MgY<sub>2</sub> (I4/mmm) by DFT-r2SCAN -> Debye temperature Θ<sub>D</sub> from the average sound velocity 283.9 K
In<sub>5</sub>P<sub>3</sub>AsSb (Cm) by PET-MAD-S 1.6 (machine-learned potential) -> Debye temperature Θ<sub>D</sub> from the average sound velocity 251.6 K
MgGa2GeN4 (I-42m) by DFT-PBEsol -> Debye temperature Θ<sub>D</sub> from the average sound velocity 616.2 K
La<sub>4</sub>RhLi<sub>3</sub> (Pmm2), same cell size and shape as La<sub>4</sub>RhCu<sub>3</sub> by DFT-r2SCAN -> Debye temperature Θ<sub>D</sub> from the average sound velocity 115.7 K